DFT (r2SCAN) gives PbCdK2 [Cmcm, No. 63] a mean phonon frequency (K) of 85 cm-1, a mean phonon frequency (Cd) of 75 cm-1 and a mean phonon frequency (Pb) of 60 cm-1. r2SCAN+rVV10 gives Ba2P2Se6 [P2_1/c, No. 14] a mean phonon frequency (Ba) of 78 cm-1, a mean phonon frequency (P) of 386 cm-1 and a mean phonon frequency (Se) of 131 cm-1. DFT (r2SCAN) predicts that Pt2CuCa7O12 [C2, No. 5] has a mean phonon frequency (Ca) of 216 cm-1, a mean phonon frequency (Cu) of 204 cm-1, a mean phonon frequency (Pt) of 200 cm-1 and a mean phonon frequency (O) of 402 cm-1. DFT (r2SCAN) gives Cr2NiSe4 [C2/m, No. 12] a mean phonon frequency (Ni) of 142 cm-1, a mean phonon frequency (Cr) of 215 cm-1 and a mean phonon frequency (Se) of 159 cm-1. DFT (r2SCAN) gives MgCd2O3 [Cmc21] a mean phonon frequency (Mg) of 355 cm-1, a mean phonon frequency (Cd) of 121 cm-1 and a mean phonon frequency (O) of 411 cm-1. DFT (r2SCAN) gives Fe3Zr2Si [P6_3/mmc, No. 194] a mean phonon frequency (Zr) of 167 cm-1, a mean phonon frequency (Fe) of 222 cm-1 and a mean phonon frequency (Si) of 297 cm-1. DFT (r2SCAN) gives Ba2CuIrO6 [I4/m] a mean phonon frequency (Ba) of 108 cm-1, a mean phonon frequency (Cu) of 179 cm-1, a mean phonon frequency (Ir) of 193 cm-1 and a mean phonon frequency (O) of 372 cm-1. DFT (r2SCAN) gives Sn2Na4Si3O12 [R-3c, No. 167] a mean phonon frequency (Na) of 166 cm-1, a mean phonon frequency (Sn) of 222 cm-1, a mean phonon frequency (Si) of 599 cm-1 and a mean phonon frequency (O) of 474 cm-1. r2SCAN+rVV10 predicts that GeSiSe3 [C2/m, No. 12] has a mean phonon frequency (Ge) of 134 cm-1, a mean phonon frequency (Si) of 353 cm-1 and a mean phonon frequency (Se) of 142 cm-1. DFT (r2SCAN) gives Hf4CN3 [Pm-3m] a mean phonon frequency (Hf) of 143 cm-1, a mean phonon frequency (C) of 587 cm-1 and a mean phonon frequency (N) of 494 cm-1. r2SCAN+rVV10 gives NaMg2(SO3)2(OH)·H2O [P-1, No. 2] a mean phonon frequency (Na) of 158 cm-1, a mean phonon frequency (Mg) of 323 cm-1, a mean phonon frequency (H) of 1713 cm-1, a mean phonon frequency (S) of 512 cm-1 and a mean phonon frequency (O) of 458 cm-1. r2SCAN+rVV10 gives Gd2GeCl2 [P-3m1, No. 164] a mean phonon frequency (Gd) of 103 cm-1, a mean phonon frequency (Ge) of 165 cm-1 and a mean phonon frequency (Cl) of 157 cm-1.